First-principles data

When Nb₅VCoCu intermetallic (Pmm2, orthorhombic) is calculated with DFT (PBEsol), the cell volume (Z = 1) is 123.2 Å³ and the volume per atom is 15.40 Å³. When Cs2NaInF6 (Fm-3m) is calculated with PET-OMat-S (machine-learned potential), the unit cell volume is 744.7 Å³ and the number of formula units Z is 4. We ran DFT (PBEsol) on wurtzite HgS (P63mc) (remark: doubtful) and found that its cell volume (Z = 2) is 102.2 Å³ and its volume per atom is 25.54 Å³. We ran PET-MAD-S 1.6+D3(BJ) (machine-learned potential) on BiSbSeTe2 (Pm) and found that its cell volume is 320.9 Å³ and its number of formula units Z is 2.